Computed values

| formula | symmetry | method | result |
|---|---|---|---|
| cubic TiV4Nb | F-43m | DFT (r2SCAN) | unit cell volume 357.8 Å³; number of formula units Z 4 |
| orthorhombic HfSi3O8 | Cmmm | DFT (PBEsol) | unit cell volume (Z = 2) 218.0 Å³ |